DFT results

Ti3VCN3 in #160 by DFT-PBEsol -> unit cell volume (hexagonal axes) 220.4 Å³, number of formula units Z 3, volume per atom 9.183 Å³
ZnCdGeO3 in #99 by rev-vdW-DF2 -> unit cell volume 175.9 Å³, number of formula units Z 2, volume per atom 14.66 Å³
PdIn7V7O28(SO4) in #1 by r²SCANh -> unit cell volume (48 atoms) 639.8 Å³
Nb2N3 in #62 by DFT-r2SCAN -> unit cell volume (Z = 4) 200.0 Å³
molybdenum(III) chloride in #221 by WC -> unit cell volume (4 atoms) 106.0 Å³
zinc tungsten oxide in #88 by r²SCAN-L -> unit cell volume 268.6 Å³, number of atoms in the cell 24, volume per atom 11.19 Å³
Ag2MgSnCl6 in #146 by DFT-HSE06 -> unit cell volume (hexagonal axes, 30 atoms) 754.0 Å³
VCr2Pt8 in #71 by DFT-r2SCAN -> unit cell volume 338.9 Å³, number of atoms in the cell 22
HgI in Cmme by rVV10 -> unit cell volume 300.9 Å³, number of atoms in the cell 8
CuAu-type InGaP2 by revTPSS -> unit cell volume 91.92 Å³, number of formula units Z 1, volume per atom 22.98 Å³
AgSc3As2Se2 in #115 by DFT-HSE06 -> unit cell volume 224.8 Å³, number of atoms in the cell 8, volume per atom 28.10 Å³
V5Se4 in #87 by DFT-r2SCAN -> unit cell volume (Z = 2) 286.7 Å³
BaV2Nb2O9 in #36 by PBE+U -> unit cell volume (56 atoms) 877.5 Å³, volume per atom 15.67 Å³
Na2CuF4 in P21/c by r²SCAN+U+rVV10 -> unit cell volume (14 atoms) 164.4 Å³, volume per atom 11.74 Å³
Nb6CN5 in #187 by DFT-PBEsol -> unit cell volume (Z = 1) 129.0 Å³, volume per atom 10.75 Å³
FeB2N3 in #155 by rev-vdW-DF2 -> unit cell volume (hexagonal axes) 323.2 Å³, number of formula units Z 6
TiCuAl4 in #139 by WC -> unit cell volume (12 atoms) 221.0 Å³
Sc3InO6 in #7 by SCAN -> unit cell volume 231.7 Å³, number of atoms in the cell 20, volume per atom 11.59 Å³
RhCu in #51 by MACE-MPA-0 (machine-learned potential) -> unit cell volume (Z = 2) 52.83 Å³
Rb3Hf2I7 in #15 by r²SCAN+rVV10 -> unit cell volume 3781 Å³, number of formula units Z 8, volume per atom 39.39 Å³
CuO in P42/mmc by PET-OMAD-S (machine-learned potential) -> unit cell volume (Z = 2) 42.68 Å³
SiSn in #221 by PET-OMAD-S (machine-learned potential) -> unit cell volume 40.95 Å³, number of formula units Z 1, volume per atom 20.48 Å³
trilithium niobate in #12 by DFT-r2SCAN -> unit cell volume 595.8 Å³, number of atoms in the cell 64
LiSnN in #186 by vdW-DF-cx -> unit cell volume (6 atoms) 92.16 Å³
Pt6Ir4AlCo in #38 by DFT-r2SCAN (remark: not the ground state) -> unit cell volume (24 atoms) 348.5 Å³
Cd2SeS in #115 by DFT-PBE -> unit cell volume 111.7 Å³, number of formula units Z 1
SrCu2O3 in #59 by DFT-PBEsol -> unit cell volume 156.1 Å³, number of formula units Z 2
Re5Si in #65 by optB88-vdW -> unit cell volume (12 atoms) 176.1 Å³
Ba2PbWO6 in #12 by DFT-PBEsol -> unit cell volume (Z = 2) 317.7 Å³
BaHfSe3 in #62 by r²SCAN+D3 -> unit cell volume (20 atoms) 552.0 Å³
MgInF5 in #15 by DFT-r2SCAN -> unit cell volume (Z = 4) 399.0 Å³
Ti2NbAl in Cmcm by DFT-r2SCAN -> unit cell volume (16 atoms) 268.0 Å³